## Au4InSnSb2 (I4/mmm)
r2SCAN results
colour CIELAB (L*): 93
colour CIELAB (a*): -2
colour CIELAB (b*): -1
colour CIELAB (C*): 2

## Nb3C2P (P63/mmc)
r2SCAN results
colour CIELAB (L*): 82
colour CIELAB (a*): -1
colour CIELAB (b*): 2
colour CIELAB (C*): 3

## Sr2Mg5Zn4 (C2/m)
r2SCAN results
colour CIELAB (L*): 87
colour CIELAB (a*): 0.00
colour CIELAB (b*): 4
colour CIELAB (C*): 4

## ZrPd3In2 (P-3m1)
r2SCAN results
colour CIELAB (L*): 73
colour CIELAB (a*): 5
colour CIELAB (b*): 4
colour CIELAB (C*): 6

## ScZnGa (P63mc)
r2SCAN results
colour CIELAB (L*): 77
colour CIELAB (a*): 3
colour CIELAB (b*): 6
colour CIELAB (C*): 7

## Sc4AuInC2 (P-6m2)
r2SCAN results
colour CIELAB (L*): 76
colour CIELAB (a*): -5
colour CIELAB (b*): 3
colour CIELAB (C*): 5

## Ca2Ni2Ge2N (C2/m)
r2SCAN results
colour CIELAB (L*): 74
colour CIELAB (a*): 2
colour CIELAB (b*): 5
colour CIELAB (C*): 5

## Ni7InP2 (I4/mmm)
r2SCAN results
colour CIELAB (L*): 80
colour CIELAB (a*): 1
colour CIELAB (b*): 3
colour CIELAB (C*): 4

## PrAgSn (P63mc)
r2SCAN results
colour CIELAB (L*): 78
colour CIELAB (a*): 0.00
colour CIELAB (b*): 7
colour CIELAB (C*): 7

## LaZn5Al7 (Imm2)
r2SCAN results
colour CIELAB (L*): 92
colour CIELAB (a*): 0.00
colour CIELAB (b*): 3
colour CIELAB (C*): 3

## YRhPtIn (F-43m)
r2SCAN results
colour CIELAB (L*): 72
colour CIELAB (a*): 1
colour CIELAB (b*): 2
colour CIELAB (C*): 3

## ScNb2Mn3 (P4/mmm)
r2SCAN results
colour CIELAB (L*): 76
colour CIELAB (a*): 0.00
colour CIELAB (b*): 7
colour CIELAB (C*): 7

## CaRuZn3 (Cmcm)
r2SCAN results
colour CIELAB (L*): 80
colour CIELAB (a*): 0.00
colour CIELAB (b*): 0.00
colour CIELAB (C*): 1

## CaCd2 (Imma)
r2SCAN results
colour CIELAB (L*): 86
colour CIELAB (a*): -1
colour CIELAB (b*): 4
colour CIELAB (C*): 4

## Sc6Pb5 (Ibam)
r2SCAN results
colour CIELAB (L*): 77
colour CIELAB (a*): 0.00
colour CIELAB (b*): 4
colour CIELAB (C*): 4

## Zr6IrPt (I4/mmm)
r2SCAN results
colour CIELAB (L*): 83
colour CIELAB (a*): 1
colour CIELAB (b*): 7
colour CIELAB (C*): 7

## YZn5Ga2 (Immm)
r2SCAN results
colour CIELAB (L*): 81
colour CIELAB (a*): 1
colour CIELAB (b*): -2
colour CIELAB (C*): 2

## NiPd2Cu (P4/mmm)
r2SCAN results
colour CIELAB (L*): 85
colour CIELAB (a*): 0.00
colour CIELAB (b*): 5
colour CIELAB (C*): 5

## Ni2N (P4/mmm)
r2SCAN results
colour CIELAB (L*): 78
colour CIELAB (a*): -9
colour CIELAB (b*): 9
colour CIELAB (C*): 12

## ScRh6SiP3 (P-6)
r2SCAN results
colour CIELAB (L*): 77
colour CIELAB (a*): -3
colour CIELAB (b*): 3
colour CIELAB (C*): 4

## Sc2HfIr5B2 (P4/mbm)
r2SCAN results
colour CIELAB (L*): 74
colour CIELAB (a*): 2
colour CIELAB (b*): 1
colour CIELAB (C*): 2

## VMoRu (P4/nmm)
r2SCAN results
colour CIELAB (L*): 85
colour CIELAB (a*): 1
colour CIELAB (b*): 1
colour CIELAB (C*): 1

## Pt3GaSi2 (P21/m)
r2SCAN results
colour CIELAB (L*): 76
colour CIELAB (a*): 1
colour CIELAB (b*): 2
colour CIELAB (C*): 2

## Y3RhAg2 (Cmmm)
r2SCAN results
colour CIELAB (L*): 71
colour CIELAB (a*): 7
colour CIELAB (b*): 6
colour CIELAB (C*): 9